## hexagonal Al<sub>3</sub>C<sub>4</sub>Nb<sub>2</sub> (#194)
DFT-PBEsol results
unit cell volume: 199.8 Å³
number of formula units Z: 2
volume per atom: 11.10 Å³

## cubic perovskite CdCl<sub>3</sub>Rb
DFT-PBEsol results
volume of the unit cell (5 atoms): 138.8 Å³
volume per atom: 27.76 Å³

## Fr3KCl4 (Cmmm)
r2SCAN+rVV10 results
unit cell volume: 652.0 Å³
number of atoms in the cell: 16

## trigonal Cr<sub>2</sub>H<sub>5</sub>Mn<sub>3</sub> (#164)
DFT-r2SCAN results
cell volume V (Z = 1): 74.90 Å³

## tetragonal Fe<sub>2</sub>Ni<sub>5</sub>Zn (#139)
DFT-r2SCAN results
unit cell volume: 177.6 Å³
number of formula units Z: 2

## tetragonal I<sub>2</sub>Rb (#139)
DFT-PBEsol results
unit cell volume (Z = 4): 571.7 Å³

## hexagonal Ag<sub>5</sub>Pt (#187)
DFT-PBEsol results
volume of the conventional unit cell (Z = 1): 97.63 Å³
volume per atom: 16.27 Å³

## Sb5As3 (Cm)
DFT-PBE results
cell volume V (16 atoms): 459.8 Å³

## hexagonal BaTl<sub>2</sub> (#194)
DFT-PBEsol results
unit cell volume: 199.8 Å³
number of atoms in the cell: 6

## orthorhombic Fe<sub>2</sub>In<sub>2</sub>Pb<sub>3</sub>Rh<sub>2</sub> (#69)
DFT-PBE results
unit cell volume: 1482 Å³
number of atoms in the cell: 72

## 2H-CdI2 (P-3m1)
r2SCAN+rVV10 results
unit cell volume (Z = 1): 108.3 Å³

## tetragonal ordered CsIn<sub>0.5</sub>Al<sub>0.5</sub>Br<sub>2</sub>Cl (#139)
DFT-PBEsol results
cell volume V (20 atoms): 659.3 Å³

## LiPt2Zn (Fm-3m)
DFT-r2SCAN results
conventional cell volume: 213.6 Å³
number of atoms in the cell: 16

## CsLiZn12Al2 (Cm)
r2SCAN+rVV10 results
volume of the unit cell: 559.4 Å³
number of formula units Z: 2

## trigonal ordered Rb<sub>0.5</sub>Na<sub>2.5</sub>Bi (#156)
r2SCAN+rVV10 results
unit-cell volume (8 atoms): 272.4 Å³
volume per atom: 34.05 Å³

## Rb2LiAgCl6 (I4/mmm)
HSEsol results
conventional cell volume (Z = 2): 518.6 Å³

## anti-PbCl2-type Cs<sub>2</sub>Se
HSE06+D3 results
unit-cell volume: 493.1 Å³
number of atoms in the cell: 12

## trigonal Ge<sub>2</sub>Sb<sub>2</sub>SeTe<sub>4</sub> (#156)
r2SCAN+D4 results
volume of the unit cell: 259.9 Å³
number of formula units Z: 1

## orthorhombic Ca<sub>6</sub>GeZn<sub>5</sub> (#65)
DFT-r2SCAN results
unit cell volume (24 atoms): 580.3 Å³

## rhombohedral AgCMo<sub>6</sub> (#148)
DFT-r2SCAN results
volume of the conventional unit cell (hexagonal axes): 352.8 Å³
number of formula units Z: 3

## monoclinic Cl<sub>2</sub>CrF<sub>4</sub>W (#12)
DFT-PBEsol results
cell volume (16 atoms): 295.2 Å³

## Ir (Fd-3m)
WC results
conventional cell volume (24 atoms): 366.3 Å³
volume per atom: 15.26 Å³

## CuHg2AlSe4 (I-42m)
r2SCAN+SOC results
conventional cell volume: 402.7 Å³
number of atoms in the cell: 16

## orthorhombic Cd<sub>4</sub>OS<sub>3</sub> (#31)
DFT-PBEsol results
unit cell volume (16 atoms): 357.9 Å³